DFT results

| crystal | space group | case | method | remark | result | experiment |
|---|---|---|---|---|---|---|
| Mn$_{5}$RuFe$_{4}$ | #123 | - | SevenNet-l3i5 (machine-learned potential) | doubtful: it relaxed to a cell whose proportions differ from the given one's by over 8% | frequency of the lowest Γ-point optical mode (negative values denote imaginary frequencies) 62.91 cm⁻¹ | - |
| BiU3O4 | P4/mmm | - | r²SCAN+U | - | real permittivity ε′ at 633 nm 3.7; dielectric loss factor ε″ at 633 nm wavelength 5.1 | - |
| MgBe7S5Se3 | P3m1 | - | r²SCAN+SOC | - | E$_{form}$ -1.13 eV atom⁻¹ | - |
| NaFeF$_{3}$ (sodium iron trifluoride) | #63 | - | r²SCAN+U | - | elastic constant C$_{44}$ 20.6 GPa; elastic constant C$_{55}$ 16.9 GPa; elastic constant C$_{66}$ 33.6 GPa | - |
| K$_{2}$MgRh$_{2}$O$_{6}$ | #148 | - | r2SCAN | - | mean Rh spin magnetic moment including the spin polarization it induces 1 Bohr magnetons | - |
| K$_{2}$NaLiSe$_{2}$ | #72 | - | HSE06 | - | calculated bandgap energy 3.31 eV | - |
| Fr$_{4}$ZnSb$_{2}$ | #166 | - | r²SCAN+D3(BJ) | - | average volume per atom 54.3 Å3/atom | - |
| RhIrZnSi | #216 | - | r2SCAN | - | 450 nm reflectance 47 %; 550 nm reflectance 46 %; 633 nm reflectance 47 %; 650 nm reflectance 47 % | - |
| Mg$_{2}$FeH$_{6}$ (magnesium iron hydride) | #225 | - | r2SCAN | - | E$_{form}$ -0.32 eV atom⁻¹ | formation enthalpy = -247.2 kJ/mol |
| Na$_{3}$YCr$_{2}$S$_{6}$ | #12 | - | HSE06 | - | calculated bandgap energy 2.64 eV | - |
| delafossite YCuO$_{2}$ | #166 | - | HSE06 | - | calculated min. direct gap 4.02 eV | - |
| YSbTe | #139 | - | r²SCAN+rVV10 | - | elastic constant C$_{11}$ 122 GPa; elastic constant C$_{12}$ 63.5 GPa; elastic constant C$_{13}$ 29.7 GPa; elastic constant C$_{33}$ 118 GPa; elastic constant C$_{44}$ 29.4 GPa; elastic constant C$_{66}$ 68.6 GPa | - |
| Y$_{2}$GaSnGe | #11 | - | r2SCAN | - | near-Fermi-level density of states (DOS, window half-width ≈ 0.4 eV) 0.468 states/eV per atom | - |
| LaPtGeSi$_{2}$ | #107 | - | r2SCAN | metallic, and in good metals electrons carry most of the heat | B/G 2.03; P-wave velocity V$_{P}$ 4.87 km/s; sound velocity v$_{T}$ (shear mode) 2.66 km/s; average elastic wave velocity v$_{m}$ 2.96 km/s; characteristic Debye temperature Θ 330 K; κ$_{L}$,min 0.79 W/(m K) | - |
| MgMn(CO3)2 | R-3 | (01-12) surface, ending in half a plane of O over half a plane of C2O2, half a plane of O and MgMn | r²SCAN+U | - | sphere-integrated magnetic moment of the topmost manganese atoms 4.25 Bohr magnetons | - |
| FeSc$_{2}$VO$_{6}$ | #1 | - | HSE06 | - | highest Fe on-site moment magnitude within atom-centered spheres 3.38 Bohr magnetons; highest V on-site moment magnitude within atom-centered spheres 0.75 Bohr magnetons | - |
| MgBiSbF$_{12}$ | #1 | +3% (001) biaxial strain, out-of-plane dimension fixed | rVV10 | - | strain energy per atom 4.589 meV per atom; average in-plane normal stress (+ tensile, − compressive) 1.638 GPa | - |
| Sc$_{6}$Pt$_{2}$S | #14 | - | r2SCAN | - | ⟨V$_{Bader}$⟩(Sc) 14.7 Å^3; ⟨V$_{Bader}$⟩(Pt) 39.1 Å^3; ⟨V$_{Bader}$⟩(S) 23.9 Å^3 | - |
| Hf$_{3}$TiS$_{4}$Se$_{4}$ | #164 | - | r²SCAN+D3(BJ) | doubtful: the gap is so narrow that the bands may be crossed or inverted | calculated direct band gap 0.359 eV | - |
| Sc$_{4}$Bi$_{3}$Sb | #13 | - | r²SCAN+rVV10 | - | E$_{form}$ -0.93 eV atom⁻¹ | - |
| LiAuH$_{2}$ | #166 | - | HSE06 | - | average volume per atom 10.8 Å3/atom | - |
| Mn$_{3}$Fe$_{13}$ | #38 | - | r2SCAN | - | volume magnetization μ$_{0M}$ 2.21 T; spin polarisation P(E$_{F}$) -47 % | - |
| BaCu$_{2}$Ge$_{2}$O$_{7}$ | #62 | - | r²SCAN+U | - | largest magnetic moment from the spin density integrated over an atomic sphere 0.68 Bohr magnetons; average spin splitting in the highest 1 eV of occupied states 0.004 eV; mean spin-splitting energy over the first 1 eV of the unoccupied bands 0.002 eV; energy change from the most favourable altermagnetic order to the most favourable competing order 0.2 meV per magnetic atom | - |
| Cs$_{2}$Na$_{2}$SeTe | #99 | - | DSH | - | calculated direct band gap 3.720 eV | - |